| formula | symmetry | lab value | theory | theoretical band gap [eV] |
|---|---|---|---|---|
| monoclinic Ba₃Ag₄In₇ | C2/m, #12 | - | r2SCAN | 0.0 |
| Li4Pt3Si | R32 | - | r2SCAN | 0.0 |
| CaMgZn2Al2 | P-3m1 | - | MS2 | 0.0 |
| PaNbVO6 | P-31c | - | HSE06 | 2.1 |
| rhombohedral BeAl₂O₄ | R3̄, #148 | BeAl2O4 (Pnma): band gap 9.0 eV (approximate value) | DD-RSH-CAM | 9.1 |
| monoclinic Fe₂P₅O₁₆ | P2/c, #13 | - | HSE06 | 0.3 |
| Ba2SiF8 | C2/m | - | DD-PBE0 | 11.8 |
| monoclinic NaPu(HF₂)₂F₂ | P2₁/c, #14 | - | HSE06 | 3.8 |
| GeSn3 | Cmme | - | r2SCAN+rVV10 | 0.0 |
| CsThReN4 | P21/m | - | HSE06 | 3.4 |
| hexagonal La₂GaSi₂Ge | P6̄m2, #187 | - | HSEsol+SOC | 0.0 |
| tetragonal Ti₈Mo₂CoNi | I4/mmm, #139 | - | HSE06 | 0.0 |
| hexagonal BaSrPd₄In₂ | P6̄m2, #187 | - | r2SCAN | 0.0 |
| triclinic Hg₂SnGeBi₃P | P1, #1 | - | PBEsol | 0.0 |
| monoclinic AgGa₂Br₈ | C2/m, #12 | - | HSE06 | 1.2 |
| hexagonal GaS | - | band gap 2.5 eV | HSE06 | 2.3 |